Formula; Case; Theory; Zero phonon line (electron capture at charge +2) [eV]; Relaxation energy (electron capture at charge +2) [eV]; Mean phonon energy (electron capture at charge +2) [meV]; Lower bound on the Huang Rhys factor (electron capture at charge +2); Classical barrier to nonradiative capture (electron capture at charge +2) [eV]; Emission peak if radiative (electron capture at charge +2) [eV]
luzonite Ga3AlAs4; arsenic-on-aluminum antisite; DFT-HSE06; 0.98; 0.17; 26; 6.4; 0.98; 0.81